We ran SCAN on Sn3PbTe4 (Pm-3m) and found that its volume is 32.4 Å³/atom. When orthorhombic ZrTiSb (Pnma, No. 62) is calculated with r²SCAN, the volume is 20.7 Å³/atom. When tetragonal Sc₂ZrAu₂ (P4/mbm, No. 127) is calculated with r²SCAN, the volume is 20.6 Å³/atom. We ran PBEsol on monoclinic Rb₂AuAgS₂ (C2/m, No. 12) and found that its volume is 33.1 Å³/atom. We ran r²SCAN on Cd3Sn2SeTe4 (I4mm) and found that its volume is 28.8 Å³/atom. We ran r²SCAN on cubic VCu (Pm3̄m, No. 221) and found that its volume is 12.6 Å³/atom. When orthorhombic HfNb₃C₄ (Cmmm, No. 65) is calculated with HISS, the volume is 11.3 Å³/atom. We ran rVV10 on monoclinic ZrPtSSe₃ (Pm, No. 6) and found that its volume is 23.1 Å³/atom.